First-principles data

* Cs2KVOF5 (space group I4mm): r2SCAN+U m(V) 0.75 Bohr magnetons, m(O) -0.11 Bohr magnetons